Calculated properties

Crystal	Space group	Method	Cell volume (hexagonal axes) [Å³]	Number of formula units Z
Zn6S5Se	R3m, rhombohedral	PET-OMAD-S (machine-learned potential)	710.2	3